Calculated properties

* MgHfPd3 (Cm): r²SCAN imaginary part of the interband dielectric function at 0.5 eV 44, imaginary part of the interband dielectric function at 0.75 eV 34, imaginary part of the interband dielectric function at 1 eV 24, imaginary part of the interband dielectric function at 1.25 eV 18, imaginary part of the interband dielectric function at 1.5 eV 15, imaginary part of the interband dielectric function at 2 eV 17
* MgIr2Ga (Fm-3m): r²SCAN imaginary part of the interband dielectric function at 0.5 eV 25, imaginary part of the interband dielectric function at 0.75 eV 9.4, imaginary part of the interband dielectric function at 1 eV 4.2, imaginary part of the interband dielectric function at 1.25 eV 3.6, imaginary part of the interband dielectric function at 1.5 eV 4.6, imaginary part of the interband dielectric function at 2 eV 12
* Sc6NbTe2 (P-62m): r²SCAN imaginary part of the interband dielectric function at 3 eV 12, imaginary part of the interband dielectric function at 5 eV 8.4
* IrPtP (P21/c): r²SCAN imaginary part of the interband dielectric function at 0.5 eV 49, imaginary part of the interband dielectric function at 0.75 eV 33, imaginary part of the interband dielectric function at 1 eV 31, imaginary part of the interband dielectric function at 1.25 eV 39, imaginary part of the interband dielectric function at 1.5 eV 37, imaginary part of the interband dielectric function at 2 eV 31
* Ba3SrNi (Pm-3m): r²SCAN imaginary part of the interband dielectric function at 0.5 eV 26, imaginary part of the interband dielectric function at 0.75 eV 33, imaginary part of the interband dielectric function at 1 eV 23, imaginary part of the interband dielectric function at 1.25 eV 21, imaginary part of the interband dielectric function at 1.5 eV 15, imaginary part of the interband dielectric function at 2 eV 13
* Cu3AgAu4 (Pmma): r²SCAN imaginary part of the interband dielectric function at 3 eV 7.5, imaginary part of the interband dielectric function at 5 eV 4.3
* Ir5B4 (P63/mmc): r²SCAN imaginary part of the interband dielectric function at 3 eV 18, imaginary part of the interband dielectric function at 5 eV 14
* BaSrBi (F-43m): r2SCAN+rVV10 imaginary part of the interband dielectric function at 0.5 eV 0.65, imaginary part of the interband dielectric function at 0.75 eV 0.23, imaginary part of the interband dielectric function at 1 eV 0.78, imaginary part of the interband dielectric function at 1.25 eV 4.4, imaginary part of the interband dielectric function at 1.5 eV 3.6, imaginary part of the interband dielectric function at 2 eV 2.6
* Zr8Sn4CN3 (P-3m1): r²SCAN imaginary part of the interband dielectric function at 0.5 eV 61, imaginary part of the interband dielectric function at 0.75 eV 36, imaginary part of the interband dielectric function at 1 eV 30, imaginary part of the interband dielectric function at 1.25 eV 21, imaginary part of the interband dielectric function at 1.5 eV 16, imaginary part of the interband dielectric function at 2 eV 17
* Hf2PdP2 (P63/mmc): r²SCAN imaginary part of the interband dielectric function at 0.5 eV 44, imaginary part of the interband dielectric function at 0.75 eV 37, imaginary part of the interband dielectric function at 1 eV 33, imaginary part of the interband dielectric function at 1.25 eV 30, imaginary part of the interband dielectric function at 1.5 eV 27, imaginary part of the interband dielectric function at 2 eV 19
* Th3Ni5 (P-62m): r²SCAN imaginary part of the interband dielectric function at 0.5 eV 102, imaginary part of the interband dielectric function at 0.75 eV 41, imaginary part of the interband dielectric function at 1 eV 40, imaginary part of the interband dielectric function at 1.25 eV 31, imaginary part of the interband dielectric function at 1.5 eV 24, imaginary part of the interband dielectric function at 2 eV 22
* chalcopyrite copper indium diselenide (I-42d): r²SCAN imaginary part of the interband dielectric function at 0.5 eV 3.0, imaginary part of the interband dielectric function at 0.75 eV 2.9, imaginary part of the interband dielectric function at 1 eV 3.0, imaginary part of the interband dielectric function at 1.25 eV 3.2, imaginary part of the interband dielectric function at 1.5 eV 3.8, imaginary part of the interband dielectric function at 2 eV 7.9
* Sc2HfTi3N6 (C2/m): r²SCAN imaginary part of the interband dielectric function at 0.5 eV 46, imaginary part of the interband dielectric function at 0.75 eV 15, imaginary part of the interband dielectric function at 1 eV 19, imaginary part of the interband dielectric function at 1.25 eV 7.7, imaginary part of the interband dielectric function at 1.5 eV 4.7, imaginary part of the interband dielectric function at 2 eV 2.6
* Sc2TiZnO (P4/mmm): r²SCAN imaginary part of the interband dielectric function at 0.5 eV 35, imaginary part of the interband dielectric function at 0.75 eV 27, imaginary part of the interband dielectric function at 1 eV 24, imaginary part of the interband dielectric function at 1.25 eV 24, imaginary part of the interband dielectric function at 1.5 eV 21, imaginary part of the interband dielectric function at 2 eV 23
* TiCuZn2 (P4/mmm): r²SCAN imaginary part of the interband dielectric function at 3 eV 15, imaginary part of the interband dielectric function at 5 eV 12
* TiCuAuAl (F-43m): r²SCAN imaginary part of the interband dielectric function at 0.5 eV 8.1, imaginary part of the interband dielectric function at 0.75 eV 26, imaginary part of the interband dielectric function at 1 eV 24, imaginary part of the interband dielectric function at 1.25 eV 25, imaginary part of the interband dielectric function at 1.5 eV 20, imaginary part of the interband dielectric function at 2 eV 11
* LaMg6Cu6 (Immm): r²SCAN imaginary part of the interband dielectric function at 0.5 eV 177, imaginary part of the interband dielectric function at 0.75 eV 81, imaginary part of the interband dielectric function at 1 eV 45, imaginary part of the interband dielectric function at 1.25 eV 26, imaginary part of the interband dielectric function at 1.5 eV 16, imaginary part of the interband dielectric function at 2 eV 11
* La4ZnGeO (Cmcm): r²SCAN imaginary part of the interband dielectric function at 3 eV 9.5, imaginary part of the interband dielectric function at 5 eV 6.0
* ScVCo (Imma): r²SCAN imaginary part of the interband dielectric function at 3 eV 18, imaginary part of the interband dielectric function at 5 eV 8.1
* Sr3Ni2Si3 (Cmcm): r²SCAN imaginary part of the interband dielectric function at 3 eV 6.9, imaginary part of the interband dielectric function at 5 eV 6.2
* Mg3Zn4Ga4 (Immm): r²SCAN imaginary part of the interband dielectric function at 3 eV 17, imaginary part of the interband dielectric function at 5 eV 2.9
* Ca3Ni2Ga9 (Immm): r²SCAN imaginary part of the interband dielectric function at 3 eV 17, imaginary part of the interband dielectric function at 5 eV 7.5
* Tl2Sn3Te4 (C2/m): r2SCAN+rVV10 imaginary part of the interband dielectric function at 0.5 eV 0.02, imaginary part of the interband dielectric function at 0.75 eV 1.6, imaginary part of the interband dielectric function at 1 eV 15, imaginary part of the interband dielectric function at 1.25 eV 23, imaginary part of the interband dielectric function at 1.5 eV 22, imaginary part of the interband dielectric function at 2 eV 38
* Ce4AmN5 (I4/mmm): r²SCAN imaginary part of the interband dielectric function at 3 eV 7.8, imaginary part of the interband dielectric function at 5 eV 4.8
* ThNiAl (P-62m): r²SCAN imaginary part of the interband dielectric function at 3 eV 17, imaginary part of the interband dielectric function at 5 eV 8.9
* Li3Rh2Zn (Fddd): r²SCAN imaginary part of the interband dielectric function at 3 eV 13, imaginary part of the interband dielectric function at 5 eV 3.6
* LaAu8Bi3 (R3m): r²SCAN imaginary part of the interband dielectric function at 3 eV 16, imaginary part of the interband dielectric function at 5 eV 7.4
* SrAg2InS4 (I-42m): r²SCAN imaginary part of the interband dielectric function at 3 eV 3.9, imaginary part of the interband dielectric function at 5 eV 6.9
* NiRh2Zn4 (I4/mmm): r²SCAN imaginary part of the interband dielectric function at 0.5 eV 38, imaginary part of the interband dielectric function at 0.75 eV 24, imaginary part of the interband dielectric function at 1 eV 38, imaginary part of the interband dielectric function at 1.25 eV 34, imaginary part of the interband dielectric function at 1.5 eV 32, imaginary part of the interband dielectric function at 2 eV 19
* IrCuZn (C2/m): r²SCAN imaginary part of the interband dielectric function at 3 eV 17, imaginary part of the interband dielectric function at 5 eV 7.5
* NiRhAs (P4/nmm): r²SCAN imaginary part of the interband dielectric function at 0.5 eV 15, imaginary part of the interband dielectric function at 0.75 eV 22, imaginary part of the interband dielectric function at 1 eV 26, imaginary part of the interband dielectric function at 1.25 eV 31, imaginary part of the interband dielectric function at 1.5 eV 27, imaginary part of the interband dielectric function at 2 eV 22
* Sr2Ir3PdSn4 (P-4m2): r²SCAN imaginary part of the interband dielectric function at 3 eV 7.3, imaginary part of the interband dielectric function at 5 eV 5.9